Formula, Space group, Case, Method, Remark, Result
F-43m BN(110) on a Pnma YF3(010) substrate, -, -, r²SCAN+rVV10 with HSE06 band edges, -, VBO (BN − YF3) 3.98 eV; CBO (BN − YF3) -0.538 eV
Zr5Fe4Zn, P4/mmm, -, r2SCAN meta-GGA, -, average volume per atom 16.7 Å³ per atom
HgBeTe2, I-42d, -, r²SCAN+rVV10, without LO-TO splitting, ω_max(Γ) 458 cm⁻¹
SrAg(SeO3)2, C2/c, at 300 K, r2SCAN meta-GGA, -, κL along a in a single 100 nm grain 1.2 W/(m·K); lattice thermal conductivity along the b axis within a single 100 nm grain 2.3 W/(m·K); lattice thermal conductivity κL of an individual 100 nm crystallite along the c axis 1.9 W/(m·K)